Simulation summary

1. AlGaIr2Fe2Zr2 (P-4m2): r²SCAN bulk elastic modulus 172 GPa
2. C20H40N4P2 (P-1): r2SCAN+rVV10 dE_g/dP -31.1 meV/GPa, calculated band gap volume deformation potential 0.34 eV, calculated direct-gap volume deformation potential aV 0.22 eV, bulk modulus of elasticity 10.8 GPa
3. PbCs2O3 (Cmcm), p-type transport: HSE06+SOC maximum PF/τ at 900 K 20 ×10¹⁰ W/(m K² s)
4. NbTiSe (P4/nmm): r2SCAN+rVV10 formation energy per atom -0.87 eV per atom
5. SnNiLa2O6 (P2_1/c): r2SCAN+U dE_g/dP 7.3 meV/GPa, calculated band gap volume deformation potential -1.15 eV, calculated direct-gap volume deformation potential aV -1.12 eV, volume scaling exponent of the magnetic moment 0.01, bulk modulus of elasticity 158 GPa
6. Sc3Ni7Al2 (R-3m): r²SCAN volume per atom 13.6 Å3/atom
7. Ta5V (P4/mmm): GGA-PBEsol softest optical mode frequency at q = 0 (negative if unstable) 55.49 cm^-1
8. Ta4SrO11 (P6_322), at p = 8 GPa: HSE calculated energy band gap 5.23 eV